{"formula": "nickel ruthenium antimonide NiRuSb6", "sg": "C2/m", "xc": "HSE06", "calculated band gap [eV]": 0.0}
{"formula": "Na2Se", "sg": "I41/acd", "xc": "r²SCAN+rVV10", "density [g/cm³]": 2.84, "energy above competing phases [meV/atom]": 72, "cohesive energy [eV/atom]": 2.84, "expt.": "Na2Se (Fm-3m): density = 2.62 g/cm³ (298 K), cohesive energy = 2.72 eV per atom (heats of formation)"}
{"formula": "zirconium indium nitride ZrInN2", "sg": "P4/mmm", "case": "1/1 superlattice", "xc": "PBEsol", "energy of formation [eV/atom]": -0.7}
{"formula": "CsCl-type RuSi", "sg": "Pm-3m", "case": "uniaxial strain ε = -1.5% along [110]", "xc": "PBE", "volume [Å³/atom]": 13}
{"formula": "−1.5% strained Pt/Ir/Ru(0001) surface at a temperature of 25 °C and a pressure of 10 Pa", "xc": "VASP (RPBE)", "lowest exchange energy with the second layer [eV]": 0.56, "barrier of O + H [eV]": 0.98, "barrier of OH + H [eV]": 0.48, "log10 of the cleaning time in seconds": 4.80}
{"formula": "Cu2Mg2PSb", "sg": "Pmc2_1", "xc": "r2SCAN", "net moment [μB/atom]": 0.0}
{"formula": "silver zinc indium selenide AgZn2InSe4", "sg": "I-4", "xc": "r2SCAN", "Fröhlich coupling α of the electrons": 0.29, "binding of the electrons' large polaron [meV]": 7.8, "Fröhlich coupling α of the holes": 0.72, "binding of the holes' large polaron [meV]": 19.4, "mean energy of the longitudinal polar phonons [meV]": 27, "electronic permittivity behind the polarons": 7.34}
{"formula": "Zn4SeO3", "sg": "P-43m", "xc": "PET-OMAD-S (machine-learned potential)", "shear modulus (Hill average) [GPa]": 27.56, "Young's modulus (Hill average) [GPa]": 76.48, "highest zone-centre vibration of the computed cell [cm⁻¹]": 437.0, "energy of mixing from ZnSe and ZnO in the F-43m structure [meV/atom]": 124.6, "Poisson's ratio (Hill average)": 0.388, "longitudinal speed of sound in a polycrystal [km/s]": 5.095}
{"formula": "sodium calcium rhenium carbide NaCaReC2", "sg": "Pnma", "xc": "r2SCAN", "largest atomic moment [μB]": 0.14, "magnetisation [T]": 0.00, "size of the spin polarisation at Fermi level [%]": 95}
{"formula": "beryllium telluride BeTe", "sg": "F-43m", "case": "(001) in-plane biaxial strain of +0.8%", "xc": "GW (G0W0@PBE)", "calculated smallest direct gap [eV]": 4.587, "expt.": "unstrained BeTe (zinc blende, F-43m): smallest direct gap = 4.1 eV (300 K, optical reflection)"}
{"formula": "BrClPt", "sg": "P-1", "case": "compare: mixture", "xc": "PBEsol", "volume in PBEsol [Å³ per atom]": 25.52, "formation energy in PBEsol [eV per atom]": -0.297}
{"formula": "Mg3Ga", "sg": "I4/mmm", "xc": "r²SCAN, from the optical spectrum", "plasma energy of the free electrons [eV]": 6.68}